Calculated properties

r²SCAN run on Hf3Fe2In3 [P-62m] finished: volume = 19.0 Å³/atom
MACE-MPA-0 (machine-learned potential) run on Li2BaGeSTeSe2 [Cm] finished: shear modulus (Hill average) = 14.55 GPa, Young's modulus (Hill average) = 37.24 GPa, Poisson's ratio (Hill average) = 0.279, longitudinal speed of sound in a polycrystal = 3.392 km/s, transverse speed of sound in a polycrystal = 1.877 km/s, elastic Debye temperature = 207.0 K
r²SCAN run on Rh₄Zn₃Ga [I4/mmm] finished: resistivity times mean free path along worst axis = 9.73 ×10⁻¹⁶ Ω m²
HSE run on monoclinic FePO4 [P21/c] (remark: without scattering by spins) finished: lattice thermal conductivity along a at 300 K by the Boltzmann equation in HSE06 = 1.96 W/(m K), lattice thermal conductivity along b at 300 K by the Boltzmann equation in HSE06 = 1.80 W/(m K), lattice thermal conductivity along c at 300 K by the Boltzmann equation in HSE06 = 1.94 W/(m K), mean lattice thermal conductivity with one isotope of each element at 300 K by the Boltzmann equation in HSE06 = 1.81 W/(m K), lattice thermal conductivity in its best direction at 300 K by the Boltzmann equation in HSE06 = 2.09 W/(m K)
r2SCAN+rVV10 run on TlIn2TaCl8 [P-1] finished: field gradient Vzz (Tl) = -14.1 ×10²¹ V/m², field gradient's asymmetry (Tl) = 0.81, field gradient Vzz (In) = -11.3 ×10²¹ V/m², field gradient's asymmetry (In) = 1, quadrupole coupling size (In) = 212 MHz, highest NQR line (In) = 32.3 MHz
r²SCAN run on A15 V₃Al finished: largest spin moment within a sphere = 1.17 μB
r²SCAN run on TbFe₂SiC [Cmcm] (remark: 4f moments left out) finished: largest atomic moment = 1.85 μB, magnetisation = 0.00 T, size of the spin polarisation at Fermi level = 0.00 %, lead of parallel spins over the best other order = -120 meV per magnetic atom
r2SCAN with HSE06 band edges run on AgAlO₂ [P6₃/mmc], C replacing O finished: emission width at 300 K (electron capture at charge +1) = 0.33 eV
r2SCAN+rVV10 run on La8P3OTe4 [R-3m] finished: interband ε2 (0.5 eV) = 18, interband ε2 (0.75 eV) = 19, interband ε2 (1 eV) = 13, interband ε2 (1.25 eV) = 8.3, interband ε2 (1.5 eV) = 4.8, interband ε2 (2 eV) = 2.4
r2SCAN+rVV10 run on Tl₂ZnI₄ [P2₁] finished: band centre from the valence band top (filled shells, I 5p) = -1.44 eV
r2SCAN+rVV10 with HSE06 band edges run on Fm-3m HfB12(111) on P63/mmc BaAgP(0001) (remark: this method failed a lab check: a barrier's change between two metals on one substrate) finished: electron barrier = 0.98 eV, hole barrier = -0.24 eV
r²SCAN run on K₃Ce₂NpN₆ [C2/m] finished: energy above hull = 23 meV/atom, cohesive energy = 4.66 eV/atom, density = 5.72 g/cm³, formation energy with spin-orbit coupling = -1.058 eV/atom
r2SCAN+D3(BJ) run on BiSe₂ [P1̄], under 2 GPa finished: mean electron effective mass = 0.15 m_e
r2SCAN+rVV10 run on monolayer Bi₂Se₃ on a VS₂ electrode finished: unrelaxed work of separation = 0.273 J/m², spacing = 3.24 Å, work function of the contact = 5.66 eV
r2SCAN+rVV10 run on TlCuUSe₄ [P2₁/m] finished: formation energy = -0.83 eV/atom
r2SCAN+rVV10 run on Ba₄Ru₂SO₇ [C2/m] finished: formation energy = -2.11 eV/atom